Calculated properties

formula  symmetry  system  theory  remark  electron band mass [m₀]
Bi1 Na1 Se1 Te1  R3m  -  vdW-DF-C09  -  0.15
Cl6 Cr1 Fr2 Na1  Fm-3m  -  r2SCAN+U+rVV10  -  1.90
CdHCl  P21/c  -  DFT-r2SCAN  -  0.36
K3 Pr1 Te6 Tm2  C2/m  -  r2SCAN+rVV10  -  0.49
Ca3 S7 Se1 Zn5  P3m1  -  HLE16  -  0.40
In4B2N4AsP  Cm  -  TASK  doubtful: the gap is so narrow that the bands may be inverted  0.09
S7 Te1 W4  R3m  -  r2SCAN+rVV10  -  0.57
ZnCd3At8  P-3m1  -  rVV10  -  0.09
Ag1 Br1 H1 I1  R3m  -  r2SCAN+rVV10  -  0.31
In1 N4 Sc1 Y2  Pmmm  at the lattice parameters of Y2ScGaN4  DFT-PBEsol  -  0.22
Hg3 Pb1 Te4  R3m  -  LAK  doubtful: the gap is so narrow that the bands may be inverted  0.06
Ga1 In1 O6 Sc2  P-3m1  -  DFT (LDA)  -  0.29
K2VPN4  I-4  -  DFT-r2SCAN  -  2.60
Co1 O4 Rh1 Zn1  Imma  -  r2SCAN+U  -  0.82
C13H13F3N2O4S  P-1  -  r2SCAN+rVV10  -  4.10
Np1 Pb2 S4  Pbam  -  r2SCAN+rVV10  -  4.90
C12H14Cl2N2  Pnnm  -  r2SCAN+rVV10  -  5.00
Ca2 O6 Sc1 V1  P21/c  -  DFT-r2SCAN  -  1.30
Ca2 S3 Sr1  Immm  -  DFT-r2SCAN  -  0.43
Gd5 I3 O10 Te2  C2/m  -  DFT-r2SCAN  -  1.60
C13H18N4O2S  P-1  -  r2SCAN+rVV10  -  9.70
B1 Ga3 P4  Pmm2  -  DFT-r2SCAN  -  0.39
C1 N4 Th2  I4/mmm  -  DFT-r2SCAN  -  0.66
TlMnBr6  C2/m  -  r2SCAN+U+rVV10  -  3.20
Ge1 S4 Si1  P21  -  rVV10  -  0.90
Ca1 Ge1 O8 Si1 Sr3  C2  -  DFT-r2SCAN  -  0.43
Co4 P4 S3 Se1  R3  -  optPBE-vdW  -  4.32
Mg1 S4 Si1 Tl2  I-42m  -  AM05  -  0.29
Mg1 Po4 Zn3  P-43m  -  DFT-r2SCAN  -  0.03
SrFe(CO3)2  P-1  -  r2SCAN+U  -  3.60
Cl1 Li2 Rb1 Te1  I4mm  -  r2SCAN+rVV10  -  0.46
RbKCrO4  P21/m  -  DFT-r2SCAN  -  9.90